DFT results

[r2SCAN+rVV10 with HSE06 band edges] NbS2/ML HfS2 junction (remark: this method failed a lab check: a barrier's change between two contacts, against spectra): Schottky barrier Φ_n = 1.284 eV, Schottky barrier Φ_p = 0.769 eV
[r2SCAN+rVV10 with HSE06 band edges] tetragonal MoSi2(101) contact to cubic CdSe(110) (remark: this method failed a lab check: a barrier's change between two metals on one substrate): Schottky barrier Φ_n = -0.37 eV, Schottky barrier Φ_p = 1.76 eV
[r2SCAN+rVV10 with HSE06 band edges] NiAl(110) on diamond-type C(001): Schottky barrier Φ_n = 4.44 eV
[r2SCAN+rVV10 with HSE06 band edges] I41md NbP(103) on F-43m BeSe(110) (remark: this method failed a lab check: a barrier's change between two metals on one substrate): Schottky barrier Φ_n = 1.71 eV, Schottky barrier Φ_p = 1.62 eV
[r2SCAN+rVV10 with HSE06 band edges] tetragonal Sn(100) contact to emplectite BiCuS2(001) (remark: this method failed a lab check: a barrier's change between two metals on one substrate): Schottky barrier Φ_n = -0.167 eV, Schottky barrier Φ_p = 1.37 eV
[r2SCAN+rVV10 with HSE06 band edges] cubic CoSi(111) contact to hexagonal Ba4Ta2O9(0001) (remark: this method failed a lab check: a barrier's change between two metals on one substrate): Schottky barrier Φ_n = 3.04 eV, Schottky barrier Φ_p = 2.56 eV
[r2SCAN+rVV10 with HSE06 band edges] tetragonal Nb5Se4(110) contact to monoclinic B4C(010) (remark: this method failed a lab check: a barrier's change between two metals on one substrate): Schottky barrier Φ_n = 2.16 eV, Schottky barrier Φ_p = 1.63 eV
[r2SCAN+rVV10 with HSE06 band edges] Re(0001)/ML WSi2N4 junction (remark: this method failed a lab check: a barrier's change between two contacts, against spectra): Schottky barrier Φ_n = 0.898 eV, Schottky barrier Φ_p = 1.796 eV
[r2SCAN+rVV10 with HSE06 band edges] tetragonal NbAs(001) contact to SiO2(001) (P4_12_12) (remark: this method failed a lab check: a barrier's change between two metals on one substrate): Schottky barrier Φ_n = 3.18 eV, Schottky barrier Φ_p = 4.38 eV
[r2SCAN with hybrid band edges] Si–Ta0.9Al0.1O2.4 interface (remark: a learned potential made the glass; this method failed its lab check): conduction band discontinuity (barrier for electrons) = 0.734 eV, valence band discontinuity (barrier for holes) = 3.897 eV
[r2SCAN with hybrid band edges] GaN–Er2Si2O7 interface (remark: a learned potential made the glass; this method failed a lab check: barrier for electrons; 4f levels left out): conduction band discontinuity (barrier for electrons) = 2.712 eV
[r2SCAN+rVV10 with HSE06 band edges] cubic AuZn(100) contact to rhombohedral ZnPdF6(12-32) (remark: this method failed a lab check: a barrier's change between two metals on one substrate): Schottky barrier Φ_n = 0.57 eV, Schottky barrier Φ_p = 3.33 eV
[r2SCAN with hybrid band edges] Ge–Al0.9Mg0.1O1.45 interface (remark: a learned potential made the glass; this method failed its lab check): conduction band discontinuity (barrier for electrons) = 2.926 eV, valence band discontinuity (barrier for holes) = 3.541 eV
[r2SCAN+rVV10 with HSE06 band edges] hexagonal Ti5Si3(10-10) contact to β-In2S3(001) (remark: this method failed a lab check: a barrier's change between two metals on one substrate): Schottky barrier Φ_n = 0.05 eV, Schottky barrier Φ_p = 1.89 eV
[r2SCAN+rVV10 with HSE06 band edges] α2-Ti3Al(20-21) contact to cubic Li3Sb(110) (remark: this method failed a lab check: a barrier's change between two metals on one substrate): Schottky barrier Φ_n = 0.225 eV, Schottky barrier Φ_p = 0.804 eV
[r2SCAN+rVV10 with HSE06 band edges] Fm-3m CoSi2(110) on F-43m AlP(110) (remark: this method failed a lab check: a barrier's change between two metals on one substrate): Schottky barrier Φ_n = 0.60 eV, Schottky barrier Φ_p = 1.67 eV
[r2SCAN+rVV10 with HSE06 band edges] Mo(110) on corundum-type Al2O3(11−20): Schottky barrier Φ_n = 3.07 eV
[r2SCAN+rVV10 with HSE06 band edges] Bi(01-12)/ML phosphorene junction (remark: this method failed a lab check: a barrier's change between two contacts, against spectra): Schottky barrier Φ_n = 0.448 eV, Schottky barrier Φ_p = 1.07 eV
[r2SCAN+rVV10 with HSE06 band edges] body-centered tetragonal In(110) contact to tetragonal BiOF(001) (remark: this method failed a lab check: a barrier's change between two metals on one substrate): Schottky barrier Φ_n = 0.566 eV, Schottky barrier Φ_p = 3.64 eV
[r2SCAN+rVV10 with HSE06 band edges] P-3m1 PtSe2(0001) on R-3c LaAlO3(0001) (remark: this method failed a lab check: a barrier's change between two metals on one substrate): Schottky barrier Φ_n = 2.96 eV, Schottky barrier Φ_p = 2.28 eV
[r2SCAN+rVV10 with HSE06 band edges] Tl(0001)/ML WS2 junction (remark: this method failed a lab check: a barrier's change between two contacts, against spectra): Schottky barrier Φ_n = 0.283 eV, Schottky barrier Φ_p = 1.78 eV
[r2SCAN with HSE06 band edges] Tb/GaN(0001) contact (remark: this method failed its lab check; 4f levels left out): Schottky barrier Φ_n = 1.04 eV, Schottky barrier Φ_p = 2.11 eV
[r2SCAN+rVV10 with HSE06 band edges] tetragonal Mo3B2(201) contact to monoclinic TiS3(001) (remark: this method failed a lab check: a barrier's change between two metals on one substrate): Schottky barrier Φ_n = 0.13 eV, Schottky barrier Φ_p = 0.96 eV
[r2SCAN+rVV10 with HSE06 band edges] Au(001) on KBr(110): Schottky barrier Φ_n = 2.85 eV